Calculations on hexagonal ThRu3Si2 (P6/mmm, no. 191) with r²SCAN yield a conventional cell volume (Z = 1) of 98.16 Å³ and a volume per atom of 16.36 Å³.

Calculations on InB3P2Sb2 (C2) with PBEsol yield a conventional cell volume (Z = 2) of 278.3 Å³ and a volume per atom of 17.39 Å³.

Calculations on rock-salt chromium monocarbide with r²SCAN-L yield a conventional cell volume of 70.93 Å³ and a number of atoms in the cell of 8.

Calculations on trigonal Ba2NiOsO6 (P-3m1, no. 164) with r²SCAN yield a conventional cell volume of 399.6 Å³ and a number of atoms in the cell of 30.

With vdW-DF2, we obtain for trigonal NbTaSeTe3 (P3m1, no. 156) a conventional cell volume of 182.5 Å³, a number of formula units Z of 1 and a volume per atom of 30.41 Å³.

Calculations on monoclinic Ni8In3GaN2 (P21/m, no. 11) with r²SCAN yield a conventional cell volume of 339.6 Å³, a number of formula units Z of 2 and a volume per atom of 12.13 Å³.

With r²SCAN, we obtain for trigonal CaBi2O6 (P321, no. 150) a conventional cell volume (27 atoms) of 385.0 Å³.

With r²SCAN+rVV10, we obtain for orthorhombic La4IrSe3 (Cmmm, no. 65) a conventional cell volume of 452.2 Å³ and a number of formula units Z of 2.

Calculations on CoRh6Pt2 (C2/m) with r²SCAN yield a conventional cell volume (18 atoms) of 249.5 Å³.

Calculations on SrAu5 (P6/mmm) with MACE-MPA-0 (machine-learned potential) yield a conventional cell volume (6 atoms) of 132.5 Å³.

Calculations on Li2O (Fm-3m) with optB86b-vdW yield a conventional cell volume (Z = 4) of 97.56 Å³.

With rMS-RPBEl, we obtain for RbMnBi (P4/nmm) (remark: not the ground state) a conventional cell volume (6 atoms) of 222.6 Å³.